formula  symmetry  functional  result
MgScTi4Ni6  I4/mmm  DFT-r2SCAN  cell volume V (Z = 2) 336.2 Å³
Zr2SOH2Br2  Pm  rev-vdW-DF2  conventional cell volume 136.8 Å³; number of atoms in the cell 8
Sr2HgF6  I4/mmm  DFT-r2SCAN  volume of the conventional unit cell (18 atoms) 279.2 Å³
CsNbSe2S  Cmc21  r2SCAN+rVV10  unit-cell volume 591.0 Å³; number of formula units Z 4; volume per atom 29.55 Å³
Sr2Ga5Ge3  P-4m2  DFT-r2SCAN  unit cell volume 217.5 Å³; number of formula units Z 1
HfTi3O8  C222  DFT-PBE  cell volume 295.7 Å³; number of formula units Z 2
Cd3Zn2S2Se3  Cm  DFT-PBE  cell volume 512.2 Å³; number of formula units Z 2
titanium monosulphide  Cmcm  DFT (LDA)  unit-cell volume 111.5 Å³; number of formula units Z 4
Ta4Mo  I4/m  PET-OMat-S (machine-learned potential)  cell volume 177.4 Å³; number of formula units Z 2
alpha-quartz germanium(IV) oxide  P3221  DFT-r2SCAN  conventional cell volume (9 atoms) 122.3 Å³
MoHg5Se2  P-3m1  r2SCAN+rVV10  cell volume 385.6 Å³; number of atoms in the cell 16
Th2NiIr  P21/m  DFT-r2SCAN  volume of the unit cell 181.4 Å³; number of formula units Z 2